DFT results

r²SCAN+rVV10 predicts that Mg3MnTe4 (P-4m2) has a ΔE to next VB (same spin) of 0.00 eV. DFT (r2SCAN) predicts that rhombohedral plutonium zinc arsenide PuZn<sub>3</sub>As<sub>3</sub> (R-3, no. 148) has a ΔE to next VB (same spin) of 0.49 eV. r²SCAN+U gives monoclinic B<sub>3</sub>LaMn<sub>4</sub>O<sub>10</sub> (Cm, no. 8) a ΔE to next VB (same spin) of 0.21 eV. DFT (r2SCAN) gives Rb2PuO2F4 (C2/m) a ΔE to next VB (same spin) of 0.31 eV and an absolute energy difference between the majority- and minority-spin VBMs of 0.89 eV. r²SCAN+rVV10 predicts that orthorhombic potassium yttrium manganese selenide KYMnSe<sub>3</sub> (Cmcm, no. 63) has a ΔE to next VB (same spin) of 0.00 eV. DFT (r2SCAN) gives orthorhombic samarium iron nitride Sm<sub>2</sub>FeN<sub>3</sub> (Immm, no. 71) a ΔE to next VB (same spin) of 0.05 eV. r²SCAN+U predicts that tetragonal cesium rubidium iron fluoride CsRbFeF<sub>6</sub> (I-4m2, no. 119) has a ΔE to next VB (same spin) of 1.35 eV and an absolute energy difference between the majority- and minority-spin VBMs of 1.23 eV. r²SCAN+U gives monoclinic lanthanum aluminum vanadium oxide La<sub>3</sub>Al<sub>2</sub>VO<sub>9</sub> (C2/m, no. 12) a ΔE to next VB (same spin) of 0.00 eV.